| crystal | symmetry | case | theory | remark | result |
|---|---|---|---|---|---|
| In4Sb3P | P-43m | - | DFT (r2SCAN) | - | max. Γ phonon freq. (computed cell) 274.4 cm-1; E_mix (ref. InP and InSb, both F-43m) 36.77 meV atom⁻¹ |
| monoclinic Ti2HfO6 | C2 | - | DFT (PBEsol) | - | max. Γ phonon freq. (computed cell) 799.6 cm-1; E_mix (ref. HfO2 and TiO2, both C2/m) 19.43 meV atom⁻¹ |
| scheelite-type VScO4 | I41/a | - | PET-OMat-S (machine-learned potential) | - | max. Γ phonon freq. (computed cell) 792.6 cm-1 |
| LiVCoAl | F-43m | - | DFT (PBEsol) | - | max. Γ phonon freq. (computed cell) 539.4 cm-1 |
| tetragonal AuRbC2 | P4/mmm | - | DFT (PBEsol) | - | max. Γ phonon freq. (computed cell) 1986 cm-1 |
| monoclinic InNaRb2Cl4 | P2/m | - | PET-MAD-S 1.6 (machine-learned potential) | - | max. Γ phonon freq. (computed cell) 167.8 cm-1 |
| tetragonal NbZrGe | I4/mmm | - | PET-OMat-S (machine-learned potential) | - | max. Γ phonon freq. (computed cell) 288.2 cm-1 |
| tetragonal SnRh2Cr | I4/mmm | [110] axis strained uniaxially by +1% | SevenNet-l3i5 (machine-learned potential) | - | max. Γ phonon freq. (computed cell) 223.3 cm-1; strain energy per atom 0.553 meV atom⁻¹; uniaxial stress (+ tensile, − compressive) 1.103 GPa |
| triclinic Sn2WZrSe3S5 | P1 | - | PET-MAD-S 1.6 (machine-learned potential) | doubtful: the cells may differ in a second way, such as a distortion that only some of them made, so their differences needn't come from the stated change | max. Γ phonon freq. (computed cell) 355.0 cm-1 |
| tetragonal ZnKCsO2 | I4mm | - | r2SCAN+D3(BJ) | - | max. Γ phonon freq. (computed cell) 777.5 cm-1 |
| InTe | Cm | - | rVV10 | - | max. Γ phonon freq. (computed cell) 190.3 cm-1 |
| cubic Ga3AlCu4Ir4Zr4 | P-43m | - | MACE-MPA-0 (machine-learned potential) | - | max. Γ phonon freq. (computed cell) 269.3 cm-1; E_mix (ref. ZrIrCuAl and ZrIrCuGa, both F-43m) -1.689 meV atom⁻¹ |
| Co2NiMgC | P4/mmm | - | DFT (r2SCAN) | doubtful: a missing or small moment may come from starting with too little spin, or none | max. Γ phonon freq. (computed cell) 761.3 cm-1 |
| monoclinic ordered MgTe0.25S0.75 | Cm | - | DFT (r2SCAN) | - | max. Γ phonon freq. (computed cell) 344.5 cm-1; E_mix (ref. MgTe and MgS, both P63mc) 49.95 meV atom⁻¹ |
| orthorhombic Ga2Al2P2AsSb | Pmm2 | - | hybrid DFT (HSE06) | - | max. Γ phonon freq. (computed cell) 415.8 cm-1; E_mix (ref. Ga4P2AsSb and Al4P2AsSb, both Pmm2) 2.982 meV atom⁻¹ |
| tetragonal Zn2GeSiSb4 | I-4 | - | DFT-LDA | - | max. Γ phonon freq. (computed cell) 336.1 cm-1 |